Simulation summary

Q: What does PBEsol+DMFT at 600 K with a fixed double counting, paramagnetic give for NTaTi₃ (space group Pm3̄m)?
A: The DMFT bandgap E_g in the PM phase is 0.0 eV, the m*/m_band (DMFT) is 1.10, the Sommerfeld coefficient γ per formula unit from DMFT is 7.2 mJ/(mol K²), the instantaneous on-site magnetic moment m_inst (DMFT) is 1.559 Bohr magnetons and the long-time local moment from DMFT is 0.00 Bohr magnetons.

Task: estimate the r2SCAN+DMFT at 600 K with a fixed double counting, paramagnetic result for C15 Co₂Ti (double counting: fixed, kelvin: 600).
Answer: DMFT bandgap E_g in the PM phase 0.0 eV and m*/m_band (DMFT) 1.40

Q: What does PBEsol+DMFT at 600 K with a fixed double counting, paramagnetic give for ReTaTi₄ (space group C2/m)?
A: The DMFT bandgap E_g in the PM phase is 0.0 eV, the m*/m_band (DMFT) is 1.10, the Sommerfeld coefficient γ per formula unit from DMFT is 16.7 mJ/(mol K²), the instantaneous on-site magnetic moment m_inst (DMFT) is 1.644 Bohr magnetons and the long-time local moment from DMFT is 0.20 Bohr magnetons.

Task: estimate the PBEsol+DMFT at 600 K with a fixed double counting, paramagnetic result for Al₄CoFe₃ (space group P4/mmm) (double counting: fixed, bands: pbesol, kelvin: 600).
Answer: DMFT bandgap E_g in the PM phase 0.0 eV, m*/m_band (DMFT) 3.41, Sommerfeld coefficient γ per formula unit from DMFT 83.9 mJ/(mol K²), largest long-time local moment (z component, paramagnetic DMFT) 1.30 Bohr magnetons and largest single-axis instantaneous local moment from dynamical mean-field theory 2.00 Bohr magnetons

Task: estimate the PBEsol+DMFT at 600 K with a fixed double counting, paramagnetic result for Mn₂NbTi (space group Fm3̄m) (double counting: fixed, bands: pbesol, kelvin: 600).
Answer: DMFT bandgap E_g in the PM phase 0.0 eV, m*/m_band (DMFT) 1.33, Sommerfeld coefficient γ per formula unit from DMFT 11.3 mJ/(mol K²), largest long-time local moment (z component, paramagnetic DMFT) 0.28 Bohr magnetons and largest single-axis instantaneous local moment from dynamical mean-field theory 1.90 Bohr magnetons

Q: What does r2SCAN+DMFT at 600 K with a fixed double counting, paramagnetic give for CoGaHf (space group P6̄2m)?
A: The DMFT bandgap E_g in the PM phase is 0.0 eV, the m*/m_band (DMFT) is 1.24, the Sommerfeld coefficient γ per formula unit from DMFT is 5.9 mJ/(mol K²), the instantaneous on-site magnetic moment m_inst (DMFT) is 1.398 Bohr magnetons and the long-time local moment from DMFT is 0.22 Bohr magnetons.